Calculated properties

We ran HSE06 hybrid DFT on Ni on Si's site in amorphous Si4O5N2 (mean over sites) (remark: this method failed its lab check in oxides; a learned potential made the glass; HSE06 spreads holes too much in silica; the carrier often lies away from the defect) and found that its E(0/1+) - E_VBM is 0.28 eV and its E_CBM - E(0/1+) is 5.18 eV.
When O on P's site in β-CdP2 [P43212] (site 8b at 0.02 0.02 0.63) is calculated with DD-RSH-CAM, the E(1−/1+) - E_VBM is 1.18 eV and the E_CBM - E(1−/1+) is 1.02 eV.
We ran HSE06 hybrid DFT on Al incorporated on the Ge sublattice adjacent to N incorporated on the O sublattice in rutile germanium dioxide and found that its E(2−/1−) - E_VBM is 3.04 eV and its E_CBM - E(2−/1−) is 0.70 eV.
When S vacancy in CsKZrS3 [C2/c] (site 4e at 0 0.79 0.25) is calculated with r2SCAN+rVV10 with HSE06 band edges (remark: further charges may be stable), the E(1+/2+) - E_VBM is 1.67 eV, the E_CBM - E(1+/2+) is 1.33 eV, the E(0/1+) - E_VBM is 2.35 eV and the E_CBM - E(0/1+) is 0.65 eV.
We ran r2SCAN with HSE06 band edges on a Cd self-interstitial in monoclinic Cd2(SO4)(OH)2 [C2/c] (remark: further charges may be stable) and found that its E(0/2+) - E_VBM is 3.50 eV and its E_CBM - E(0/2+) is 1.07 eV.
When Mg incorporated on the Zn sublattice adjacent to N incorporated on the O sublattice in ZnO (zinc oxide) is calculated with HSE06 hybrid DFT, the E(1−/0) - E_VBM is 1.56 eV and the E_CBM - E(1−/0) is 0.97 eV.
We ran PBE0 on a Ga-on-Zn antisite defect adjacent to N incorporated on the O sublattice in monoclinic InGaZnO4 (IGZO) [P2/m] (ordered alloy structure) (remark: Ga_Zn–N_O(+4) may not be converged) and found that its E(1+/4+) - E_VBM is 0.83 eV.
When O vacancy in YSc3O6 [Ia-3] is calculated with r2SCAN with HSE06 band edges (remark: further charges may be stable), the E(1+/2+) - E_VBM is 3.22 eV, the E_CBM - E(1+/2+) is 2.19 eV, the E(0/1+) - E_VBM is 4.05 eV and the E_CBM - E(0/1+) is 1.36 eV.
We ran HSE06 hybrid DFT on Sc incorporated on the Si sublattice in 4H-silicon carbide and found that its E(1−/0) - E_VBM is 0.47 eV and its E_CBM - E(1−/0) is 2.67 eV. Experimentally, SiC (6H, P63mc) has a defect level above the valence band of 0.55 eV (for Sc, acceptor, thermal ionisation energy, one of two values, Hall or admittance spectroscopy). Experimentally, SiC (phase not stated) has a defect level above the valence band of 0.5 eV (for Sc, acceptor, thermal activation energy at low concentration).
When H in an interstitial position in tetragonal CuHg2GaS4 [I-4] is calculated with HSE06 hybrid DFT, the E(0/1+) - E_VBM is 0.98 eV and the E_CBM - E(0/1+) is 0.00 eV.
When a missing Na atom in orthorhombic Na2AuSb [Cmcm] is calculated with r2SCAN+rVV10 with HSE06 band edges, the E(1−/0) - E_VBM is 0.01 eV and the E_CBM - E(1−/0) is 0.65 eV.
We ran HSE06 hybrid DFT on Ti incorporated on the Hf sublattice adjacent to a missing Hf atom in tetragonal HfSiO4 (hafnium silicate) [I4_1/amd] (remark: Ti_Hf–v_Hf(-4) may not be converged) and found that its E(4−/2−) - E_VBM is 2.17 eV and its E_CBM - E(4−/2−) is 5.07 eV.
We ran PBE0 on N incorporated on the O sublattice adjacent to Na in an interstitial position in quartz (silica) [P3_221] (remark: the host may rearrange around N_O–Na_i(-2); some electrons of N_O–Na_i(-2) may be the host's own) and found that its E(2−/0) - E_VBM is 7.91 eV.
When an O self-interstitial in triclinic Li4WO5 [P-1] is calculated with HSE06 hybrid DFT, the E(2+/3+) - E_VBM is 0.17 eV, the E_CBM - E(2+/3+) is 4.89 eV, the E(1+/2+) - E_VBM is 0.69 eV, the E_CBM - E(1+/2+) is 4.37 eV, the E(0/1+) - E_VBM is 1.74 eV and the E_CBM - E(0/1+) is 3.32 eV.
When C incorporated on the O sublattice in monoclinic SnHPO4 (tin(II) hydrogen phosphate) [P2_1/c] (Wyckoff position 4e at (0.49, 0.08, 0.77)) is calculated with r2SCAN+rVV10 with HSE06 band edges (remark: further charges may be stable), the E(2−/1−) - E_VBM is 1.92 eV and the E_CBM - E(2−/1−) is 2.53 eV.
We ran HSE06 hybrid DFT on a missing Mg atom in trigonal Mg2SiO4 (magnesium orthosilicate) [P-3m1] (crystallographic site 3f, (x, y, z) = (0.5, 0, 0.5)) and found that its E(2−/1−) - E_VBM is 1.84 eV and its E_CBM - E(2−/1−) is 4.83 eV.
We ran HSE06 hybrid DFT on P on N's site next to interstitial N in wurtzite GaN [P63mc] and found that its E(0/1+) - E_VBM is 1.80 eV, its E_CBM - E(0/1+) is 1.40 eV, its E(1−/0) - E_VBM is 2.84 eV and its E_CBM - E(1−/0) is 0.36 eV.
When a missing S atom in tetragonal Al2CS [P-4m2] is calculated with r2SCAN with HSE06 band edges (remark: further charges may be stable), the E(1+/2+) - E_VBM is 0.85 eV and the E_CBM - E(1+/2+) is 0.34 eV.
When Mg incorporated on the In sublattice in rhombohedral CdIn4As4Se [R3m] (3a site at (0, 0, 0.6)) is calculated with HSE06 hybrid DFT, the E(1−/0) - E_VBM is 0.04 eV and the E_CBM - E(1−/0) is 0.39 eV.
When a missing Zn atom in rhombohedral ZnAlAsS [R3m] is calculated with r2SCAN with HSE06 band edges (remark: further charges may be stable), the E(2−/1−) - E_VBM is 1.14 eV and the E_CBM - E(2−/1−) is 1.13 eV.
When N on O's site in ZnO2 [Pa-3] is calculated with HSE06 hybrid DFT, the E(0/1+) - E_VBM is 0.52 eV, the E_CBM - E(0/1+) is 3.95 eV, the E(1−/0) - E_VBM is 2.13 eV and the E_CBM - E(1−/0) is 2.34 eV.
When Be incorporated on the B sublattice in rhombohedral Sr6YAl(BO3)6 [R-3] is calculated with HSE06 hybrid DFT (remark: further charges may be stable), the E(1−/1+) - E_VBM is 1.35 eV and the E_CBM - E(1−/1+) is 5.47 eV.
We ran r2SCAN with HSE06 band edges on La incorporated on the Ba sublattice in rhombohedral BaSrO2 [R-3m] (remark: further charges may be stable) and found that its E(0/1+) - E_VBM is 3.99 eV and its E_CBM - E(0/1+) is 0.01 eV.
When As incorporated on the S sublattice in pyrite-type ruthenium disulfide is calculated with r2SCAN with HSE06 band edges (remark: further charges may be stable), the E(1−/0) - E_VBM is 0.06 eV and the E_CBM - E(1−/0) is 1.68 eV.